Calculated properties

PtP<sub>2</sub>O<sub>6</sub>F<sub>2</sub> (space group P-3) / r2SCAN+rVV10 / bulk modulus K 35 GPa
ErMn6Sn6 (space group P6/mmm), (10-11) surface / RPBE / workfunction 4.18 eV
Ac2HgIn (space group Pmma) / DFT-r2SCAN / calculated density 9.43 g/cm^3 / signed distance to the hull of all other phases (positive above) 39 meV atom⁻¹ / E<sub>coh</sub> 3.02 eV atom⁻¹ / Fermi-level density of states 1.03 per eV per atom
Ce<sub>2</sub>YNi<sub>2</sub>Si<sub>2</sub> (space group R-3m) / DFT-r2SCAN / Ce atomic magnetic moment μ(Ce) 0.49 Bohr magnetons / Ni atomic magnetic moment μ(Ni) -0.07 Bohr magnetons
a-Si<sub>16</sub>As<sub>5</sub>Te<sub>56</sub>Se<sub>23</sub> / r2SCAN with HSE06's shift (remark: a learned potential made the glass; this method failed a lab check: Tauc gap, between like materials) / calculated Tauc gap 0.803 eV
Ag<sub>2</sub>Li<sub>2</sub>TiS<sub>4</sub> (space group I-42m), uniaxially strained by +1% along [001] / DFT-HSE06 / volume 21.4 A^3/atom
Rb6OTe2 (space group P-3m1), at 300 K / r2SCAN+rVV10 / third- to second-order force ratio F<sub>3</sub>/F<sub>2</sub> in percent at classical thermal displacements 25 / Γ<sub>4ph</sub> as a percentage of Γ<sub>total</sub> for heat-carrying phonons 19 / off-diagonal contribution to lattice thermal conductivity in percent 17
RbGd<sub>2</sub>CuS<sub>4</sub> (space group Cmcm), Lu at the Gd position (LuGd), with 25% lutetium / DFT-PBEsol / total magnetization of the cell 21 Bohr magnetons / largest local magnetic moment (spin contribution) 6.900 Bohr magnetons
ZrMoO4 (space group I41/amd) / r2SCAN+U / magnetization 0.37 T
WPd<sub>2</sub>Ag (space group P4/mmm) / DFT-PBEsol / wavenumber of the lowest-lying optical phonon at the Brillouin zone centre (negative if imaginary) 92.43 cm-1 / 300 K lattice-scattering resistivity in the basal plane 8.593 μΩ-cm / c-axis resistivity due to electron-phonon scattering at 300 K 11.04 μΩ-cm / electron-phonon interaction constant lambda 0.307 / electron mean free path at 300 K 13.51 nm
Tl<sub>2</sub>TcCl<sub>2</sub>F<sub>4</sub> (space group C2/m) / DFT-r2SCAN / site-averaged Tc spin moment (incl. induced contributions) 3 Bohr magnetons
La<sub>2</sub>GdSbO<sub>7</sub> (space group Imma) / DFT-HSE06 / calculated lowest direct bandgap 4.54 eV / calculated band-gap energy (incl. SOC) 4.36 eV
Ta<sub>4</sub>ZnAlC<sub>2</sub> (space group P-6m2) / DFT-r2SCAN / bulk modulus K 200 GPa
HoIr (space group Pm-3m) / DFT-r2SCAN (remark: 4f moments left out) / slope of ln(magnetic moment) vs. ln(volume) 5.70
petedunnite (CaZnSi<sub>2</sub>O<sub>6</sub>) (space group C2/c), Li at the Ca position (LiCa) / DFT-HSE06 (remark: further charges may be stable) / charge-state transition level (-/0) referenced to the VBM 0.63 eV / charge-state transition level (-/0) under the CBM 5.54 eV
ZrFe<sub>2</sub>CP (space group Cmcm) / DFT-r2SCAN / density of states at the Fermi level 0.53 per eV per atom